Calculated properties

1. tetragonal TlSn₂Br₅ (102) surface in I4/mcm, #140, Sn termination above Br: r²SCAN+rVV10 Δz of surface Sn (positive away from the slab center) -0.53 Å
2. GeS2 in I-42d, (110) surface, ending in half a plane of Ge over S: r2SCAN Δz of surface Ge (positive away from the slab center) -1.25 Å
3. Fe2Pd3Au in P4/mmm, (100) surface, ending in half a plane of Pd over Fe2Au: r2SCAN Δz of surface Pd (positive away from the slab center) -0.07 Å
4. D019 WCo₃ (0001) surface in P6₃/mmc, #194, WCo₃ termination above WCo₃: r2SCAN Δz of surface W (positive away from the slab center) -0.14 Å, Δz of surface Co (positive away from the slab center) -0.01 Å
5. orthorhombic CaCuRhO₄ (101) surface in Imma, #74, a half-occupied layer of Cu termination above Ca: r2SCAN Δz of surface Cu (positive away from the slab center) -0.60 Å
6. tetragonal CuHg₂GaS₄ (110) surface in I-4, #82, a half-occupied layer of CuHg termination above S: r2SCAN Δz of surface Cu (positive away from the slab center) -0.78 Å, Δz of surface Hg (positive away from the slab center) -0.76 Å
7. Na2NbO2(AsO4) in C2/c, (001) surface, ending in half a plane of O over O, NaOAs, Nb, 2 O, O, 2 Na, O, 2 O, Nb, NaOAs, O, 2 O and O: r2SCAN Δz of surface O (positive away from the slab center) -0.15 Å
8. monoclinic K₃DyAs₂S₈ (11-1) surface in C2/c, #15, a half-occupied layer of K termination above a half-occupied layer of K, a half-occupied layer of K and S: r²SCAN+rVV10 Δz of surface K (positive away from the slab center) -0.27 Å
9. monoclinic AgNiF₅ (010) surface in C2/c, #15, a half-occupied layer of F termination above 3 F: r²SCAN+U Δz of surface F (positive away from the slab center) 0.02 Å
10. NiIr2 in Immm, (110) surface, ending in NiIr2 over NiIr2: r2SCAN Δz of surface Ni (positive away from the slab center) -0.02 Å, Δz of surface Ir (positive away from the slab center) -0.05 Å
11. DyOs2 in P63/mmc, (10-10) surface, ending in Dy2Os over 2 Os: r2SCAN Δz of surface Dy (positive away from the slab center) 0.13 Å, Δz of surface Os (positive away from the slab center) -0.12 Å
12. triclinic SrGa₂(P₂O₇)₂ (112) surface in P-1, #2, O termination above a half-occupied layer of O and O: r2SCAN Δz of surface O (positive away from the slab center) 0.55 Å
13. hexagonal EuAuAs (0001) surface in P6₃/mmc, #194, a half-occupied layer of Eu termination above AuAs: r2SCAN Δz of surface Eu (positive away from the slab center) -0.36 Å
14. monoclinic MnGeO₃ (001) surface in C2/c, #15, O termination above O and O: r²SCAN+U Δz of surface O (positive away from the slab center) -0.27 Å
15. orthorhombic YFeO₃ (001) surface in Pnma, #62, O termination above 2 O and Y: r²SCAN+U Δz of surface O (positive away from the slab center) -1.37 Å
16. orthorhombic Er(SeO₃)Cl (101) surface in Pnma, #62, O (out of SeO) termination above Se (out of SeO) and Cl: r2SCAN Δz of surface O (positive away from the slab center) -0.09 Å
17. monoclinic Ba₂SnTe₂S₂ (001) surface in P2₁/m, #11, Ba termination above Te: r²SCAN+rVV10 Δz of surface Ba (positive away from the slab center) -0.35 Å
18. triclinic C₉H₁₁Cu₂N₁₅ (011) surface in P-1, #2, N (out of HN) termination above H, H, HN, H (out of HN) and C₂H: r²SCAN+rVV10 Δz of surface N (positive away from the slab center) -0.80 Å
19. hexagonal SnNbS₂ (10-11) surface in P6₃/mmc, #194, a half-occupied layer of Sn termination above S: r2SCAN Δz of surface Sn (positive away from the slab center) -0.43 Å
20. rhombohedral Zr₅CN₄ (10-11) surface in R-3m, #166, a half-occupied layer of Zr termination above N, Zr, N, Zr and C: r2SCAN Δz of surface Zr (positive away from the slab center) -0.24 Å
21. trigonal Y₃As₂P (0001) surface in P-3m1, #164, a half-occupied layer of Y termination above As, Y and P: r2SCAN Δz of surface Y (positive away from the slab center) -0.45 Å
22. Ca2Pd3In in R-3m, (0001) surface, ending in half a plane of In over Ca: r2SCAN Δz of surface In (positive away from the slab center) -0.07 Å
23. tetragonal Nb₄NiP (100) surface in P4/mcc, #124, a half-occupied layer of P termination above Nb: r2SCAN Δz of surface P (positive away from the slab center) -0.14 Å
24. perovskite EuPdH₃ (111) surface, a half-occupied layer of Pd termination above EuH₃: r2SCAN Δz of surface Pd (positive away from the slab center) -0.61 Å
25. monoclinic LiSr₂Fe₂N₃ (110) surface in C2/c, #15, a half-occupied layer of N termination above LiSrFe: r2SCAN Δz of surface N (positive away from the slab center) -0.84 Å
26. rock-salt NaCl in Fm-3m, (210) surface, ending in NaCl over NaCl: r2SCAN Δz of surface Na (positive away from the slab center) -0.12 Å, Δz of surface Cl (positive away from the slab center) 0.03 Å
27. monoclinic BaAs₃ (110) surface in C2/m, #12, As termination above Ba: r²SCAN+rVV10 Δz of surface As (positive away from the slab center) -0.12 Å
28. hexagonal NaBeAs (11-24) surface in P6₃/mmc, #194, NaBeAs termination above NaBeAs: r2SCAN Δz of surface Na (positive away from the slab center) 0.15 Å, Δz of surface Be (positive away from the slab center) -0.40 Å, Δz of surface As (positive away from the slab center) 0.16 Å
29. cubic LaCrO₃ (110) surface in Pm-3m, #221, a half-occupied layer of O termination above LaCrO: r²SCAN+U Δz of surface O (positive away from the slab center) -0.40 Å
30. AuSn in P21/m, (100) surface, ending in Sn over Au: r2SCAN Δz of surface Sn (positive away from the slab center) -0.02 Å
31. monoclinic C₄H₄BrCsN₂O₃ (111) surface in P2₁/c, #14, H termination above OHBr: r²SCAN+rVV10 Δz of surface H (positive away from the slab center) 0.11 Å
32. rhombohedral Sr₅Al₉ (01-12) surface in R-3m, #166, Al termination above Sr: r2SCAN Δz of surface Al (positive away from the slab center) -0.32 Å